Computed values

r2SCAN+rVV10 run on CaNpCl6 (C2/m) finished: energy above hull (E_hull) = 15 meV/atom, cohesive energy of the solid = 4.28 eV atom⁻¹, ρ = 3.50 g/cm^3, spin-orbit-corrected formation energy per atom = -2.401 eV atom⁻¹
HSE06 run on LaPtGa3 (Fmm2) finished: density of states within about 0.4 eV of the Fermi energy = 0.372 states/eV per atom
r²SCAN run on SmTh3Sn12 (P4/mmm) finished: ratio of the second-largest to the largest principal plasma energy = 1, solar-weighted absorptance of a planar surface = 25 %, luminous transmittance in daylight (200 nm film) = 0.00 %, −ε′/ε″ (555 nm) = 0.62, reflectance at 555 nm = 68 %, polarization contrast in reflectance at 555 nm = 2 points
r²SCAN run on Hf2Co3Zn (R-3m) finished: product of resistivity and electron mean free path along the least favourable axis = 14.2 ×10⁻¹⁶ Ω m², spin polarization of the current = 42 %